Nb₂Y₂C₃ [No. 2] by HISS => density of states within about 0.4 eV of the Fermi energy 0.304 states/eV per atom
Mo₂W₃Nb₂ [No. 166], neutral Nb vacancy defect, 28-atom cell by LDA => density of states within about 0.4 eV of the Fermi energy 0.589 states/eV per atom
CuO [No. 131], Ga substituting for Cu, 1 in 16 by r2SCAN => density of states within about 0.4 eV of the Fermi energy 0.565 states/eV per atom
orthorhombic MnLaO₃ by LAK => density of states within about 0.4 eV of the Fermi energy 0.111 states/eV per atom, spin polarisation near the Fermi level 100 %, highest spin moment of any atom 3.794 μB; vs experiment: ordered moment 3.7 μB (orthorhombic, for Mn, 4.2 K)
MgIn3 [Pm-3m] by r2SCAN => density of states within about 0.4 eV of the Fermi energy 0.370 states/eV per atom, G_VRH 6.86 GPa, Hill-averaged Young's modulus 19.60 GPa, elastic tensor component C11 62.37 GPa, elastic tensor component C12 36.46 GPa, elastic tensor component C44 4.36 GPa
In₃La₉C₂ [No. 164], neutral N interstitial defect, 28-atom cell by r2SCAN+SOC => density of states within about 0.4 eV of the Fermi energy 0.617 states/eV per atom
SnCuNiCo [No. 47] by LDA => density of states within about 0.4 eV of the Fermi energy 0.873 states/eV per atom, highest Gamma-point phonon wavenumber of the calculated cell 277.3 cm⁻¹
RuPd3Ir2Si3 [Cm] by TM => density of states within about 0.4 eV of the Fermi energy 0.665 states/eV per atom
Sr3Mn2FeO9 [P3m1], Na substituting for Sr (site 2 of 3), 1 in 9 by PBEsol => density of states within about 0.4 eV of the Fermi energy 0.304 states/eV per atom, spin polarisation near the Fermi level 22.40 %, net μ_spin per cell 11 μB, highest spin moment of any atom 2.538 μB
Ca3Mg7Zn4 [C2/m] by PBEsol => density of states within about 0.4 eV of the Fermi energy 0.558 states/eV per atom
Zn₂Cu₂Ca [No. 139] by LDA => density of states within about 0.4 eV of the Fermi energy 0.442 states/eV per atom
Mo2CAs [Pmm2] by r2SCAN => density of states within about 0.4 eV of the Fermi energy 0.442 states/eV per atom
auricupride (Cu₃Au), Mg substituting for Cu, 1 in 24 by PBEsol (remark: doubtful) => density of states within about 0.4 eV of the Fermi energy 0.303 states/eV per atom
PdPt₆Mo [No. 123] by PBEsol => density of states within about 0.4 eV of the Fermi energy 1.021 states/eV per atom
Rb2LaOsO6 [Fm-3m], Sc substituting for La, 1 in 4 by BEEF-vdW => density of states within about 0.4 eV of the Fermi energy 0.535 states/eV per atom
CuCo₂Mo [No. 139] by HSE06 => density of states within about 0.4 eV of the Fermi energy 0.417 states/eV per atom, G_VRH 106.4 GPa, Hill-averaged Young's modulus 281.1 GPa, polycrystalline Poisson's ratio ν (Hill average) 0.321, polycrystalline longitudinal sound velocity 6.348 km/s, polycrystalline transverse sound velocity 3.258 km/s